Task: estimate the HSE06 result for Y3Zn2CdIn6 [C2/m] (remark: without LO-TO splitting).
Answer: highest optical phonon frequency at Γ 186 cm-1

Task: estimate the r²SCAN result for Sr4ZnCdBi4 [Cm] (+3.6% biaxial strain in the (001) plane, other dimensions held) (remark: without LO-TO splitting).
Answer: highest optical phonon frequency at Γ 140 cm-1

Task: estimate the r²SCAN result for Ag2Y [I4/mmm, tetragonal] (remark: without LO-TO splitting).
Answer: highest optical phonon frequency at Γ 170 cm-1

Q: What does r²SCAN give for magnesium boron nitride (Mg3BN3) [P63/m, hexagonal] (9 GPa) (remark: without LO-TO splitting)?
A: The highest optical phonon frequency at Γ is 1051 cm-1.

Q: What does r²SCAN give for V2HfSrO8 [C2/m, monoclinic] (remark: without LO-TO splitting)?
A: The highest optical phonon frequency at Γ is 973 cm-1.

Q: What does PBEsol give for ZrBa2S2Te2 [I4/mmm, tetragonal] (remark: without LO-TO splitting)?
A: The highest optical phonon frequency at Γ is 336 cm-1.

Task: estimate the r²SCAN result for PdFe3B2 [Fmm2, orthorhombic] (remark: without LO-TO splitting).
Answer: highest optical phonon frequency at Γ 497 cm-1

Task: estimate the r²SCAN result for AlGa2Mg4Ba [P4/mmm, tetragonal] (remark: without LO-TO splitting).
Answer: highest optical phonon frequency at Γ 292 cm-1